{"compound": "KMo2P2", "space_group": "I4/mmm", "system": "(001) surface", "method": "GGA-PBE", "surface energy per unit area [J m⁻²]": 0.3}
{"compound": "michenerite (BiPdTe)", "system": "(100) slab", "method": "r²SCAN", "surface energy per unit area [J m⁻²]": 0.5}